First-principles data

GaRh3S6 in P21, (101) surface | r2SCAN meta-GGA | surface energy γ: 0.98 J/m^2
PN9S in P21/c, (011) surface | r²SCAN+rVV10 | surface energy γ: 0.11 J/m^2
Sr3Zr2O7 in Cmcm, #63, (011) slab | r2SCAN meta-GGA | surface energy γ: 1.13 J/m^2
InCrF6 in R-3, (10-14) surface | r2SCAN meta-GGA | surface energy γ: 1.06 J/m^2
Zr2PdAl in P4/mmm, #123, (110) slab, thickness t = 10.6 Å | HSE06 hybrid DFT (remark: doubtful: it includes the strain energy of another functional's geometry) | surface energy γ: 1.60 J/m^2
Sc2Ge2O7 in P43212, #96, (101) slab | r²SCAN+rVV10 | surface energy γ: 1.41 J/m^2
Cd2OSe in I-42d, (110) surface, 5.9 Å film | r²SCAN+D4 | surface energy γ: 0.65 J/m^2
Dy2Ni2Al in Immm, #71, (011) slab, top layer Dy, then Ni | r2SCAN meta-GGA | surface energy γ: 1.37 J/m^2